r2SCAN predicts that CaRuO3 (space group R-3) has an E_above_hull of 89 meV atom⁻¹, a cohesive energy of the solid of 5.37 eV/atom and a ρ of 5.03 g cm⁻³.
r2SCAN+rVV10 gives C28H22Cl2CuN6O2S2 (space group P-1) an E_above_hull of 239 meV atom⁻¹, a cohesive energy of the solid of 5.09 eV/atom and a ρ of 1.70 g cm⁻³.
r2SCAN+U gives orthorhombic CoRb2F5 (space group Pmmm, no. 47) an E_above_hull of 0.0 meV atom⁻¹ and a ρ of 3.61 g cm⁻³.
r2SCAN predicts that orthorhombic MgCu2O4 (space group Cmcm, no. 63) has an E_above_hull of 74 meV atom⁻¹, a cohesive energy of the solid of 4.20 eV/atom and a ρ of 5.59 g cm⁻³.
r2SCAN+rVV10 gives triclinic C9H17B9FeO2 (space group P-1, no. 2) an E_above_hull of 280 meV atom⁻¹, a cohesive energy of the solid of 4.78 eV/atom and a ρ of 1.47 g cm⁻³.
r2SCAN predicts that monoclinic EuH2P2O7 (space group C2/c, no. 15) has an E_above_hull of 42 meV atom⁻¹, a cohesive energy of the solid of 5.08 eV/atom and a ρ of 3.45 g cm⁻³.
r2SCAN predicts that rhombohedral Cu3Li2KAs2 (space group R-3m, no. 166) has an E_above_hull of 38 meV atom⁻¹, a cohesive energy of the solid of 3.10 eV/atom and a ρ of 4.12 g cm⁻³.
r2SCAN+rVV10 predicts that triclinic C15H15NO5 (space group P-1, no. 2) has an E_above_hull of 184 meV atom⁻¹, a cohesive energy of the solid of 5.04 eV/atom and a ρ of 1.55 g cm⁻³.